Calculated properties

When monoclinic Br8 In4 K3 [C2/m] is calculated with r2SCAN+rVV10, the conduction-band density-of-states effective mass is 2.7 m0, the effective density of states for electrons at T = 300 K is 1.1e+20 per cm³, the gap to the next-higher conduction band in the same spin channel is 1.45 eV, the hole effective mass is 5.5 m0, the valence band DOS mass is 4.5 m0 and the NV (300 K) is 2.4e+20 per cm³. When orthorhombic O4 Pu1 Zn1 [Pnc2] is calculated with r²SCAN, the conduction-band density-of-states effective mass is 2.6 m0, the effective density of states for electrons at T = 300 K is 1.1e+20 per cm³, the gap to the next-higher conduction band in the same spin channel is 0.20 eV, the absolute energy difference between the majority- and minority-spin conduction band edges is 0.84 eV, the hole effective mass is 3.7 m0 and the valence band DOS mass is 3.0 m0.